First-principles data

Formula & Space group & Case & Theory & Result \\
\hline
Mo3Cr3B4 & Amm2 & - & r2SCAN meta-GGA & bare plasma frequency ωpl 2.85 eV; rms Fermi velocity ⟨v_F²⟩^(1/2) 2.61 ×10⁵ m/s; ρ·λ 17.4 ×10⁻¹⁶ Ω m²; minimum plasma energy ħω_p 2.54 eV; maximum Drude plasma frequency 3.02 eV; ρ × λ (best axis) 14.8 ×10⁻¹⁶ Ω m² \\
ordered Ba0.75Sr0.25MoO4 (001) & P1 & terminated by Ba over O, from the bulk band edges & HSE06 hybrid DFT & CBM depth below vacuum 1.07 eV \\
BiSeI & P63mc & - & PET-OMAD-S+D3(BJ) (machine-learned potential) & lowest Γ-point phonon frequency excluding acoustic modes (imaginary reported as negative) 23.43 1/cm \\
La3IrIn3Si2 & P-62m & - & r2SCAN meta-GGA & single-crystal elastic constant C11 132 GPa; single-crystal elastic constant C12 44.6 GPa; single-crystal elastic constant C13 57.1 GPa; single-crystal elastic constant C33 152 GPa; single-crystal elastic constant C44 66.7 GPa \\
TlAs (311) & F-43m & - & r2SCAN meta-GGA & surface energy 0.51 J/m2 \\
La2FeTe4 & Fd-3m & - & r2SCAN+rVV10 & density ρ 5.46 g/cc; energy relative to the most stable decomposition products 239 meV per atom; cohesion energy 4.51 eV atom⁻¹; total density of states (TDOS) at EF 0.02 per eV per atom \\
ScCrGe2 & Pbam & - & r2SCAN meta-GGA & rigidity modulus 76 GPa; elastic modulus 181 GPa \\
La4Pd3O8 & I4/mmm & - & DFT (PBEsol) & bulk modulus B0 144 GPa \\